PET-OMat-S (machine-learned potential) run on zinc-blende AlP (F-43m) finished: unit cell volume = 167.1 Å³, number of atoms in the cell = 8, volume per atom = 20.89 Å³
r2SCAN run on Er1 Mo6 Se8 (R-3) finished: cell volume (hexagonal axes, 45 atoms) = 919.4 Å³, volume per atom = 20.43 Å³
HSE06 run on Ag2 Cu1 La4 Mg1 (C2/m) finished: cell volume (Z = 2) = 451.1 Å³
r2SCAN+rVV10 run on NaP15 (P-1) finished: unit cell volume = 685.8 Å³, number of atoms in the cell = 32
r2SCAN+U run on spinel CdFe2O4 (Fd-3m) finished: unit cell volume (Z = 8) = 665.8 Å³, volume per atom = 11.89 Å³
PBE run on AgAlTe2 (I-42d) finished: unit-cell volume = 502.9 Å³, number of atoms in the cell = 16, volume per atom = 31.43 Å³
r2SCAN+rVV10 run on wolframite-type ZnWO4 finished: volume of the unit cell = 130.3 Å³, number of atoms in the cell = 12, volume per atom = 10.86 Å³
r2SCAN run on C1 Mo1 N5 Ti5 (P3m1) finished: volume of the unit cell = 116.1 Å³, number of formula units Z = 1
PET-OMat-S+D3(BJ) (machine-learned potential) run on chalcopyrite CuAlSe2 (I-42d) finished: volume of the unit cell = 340.8 Å³, number of atoms in the cell = 16
PBEsol run on Ca1 Cu10 Hf1 (P6/mmm) finished: cell volume (12 atoms) = 166.1 Å³
AM05 run on Cd1 Se1 (P42/mnm) finished: volume of the conventional unit cell (8 atoms) = 240.6 Å³
r2SCAN run on La4Ti2N4TeS3 (Amm2) finished: cell volume = 532.6 Å³, number of formula units Z = 2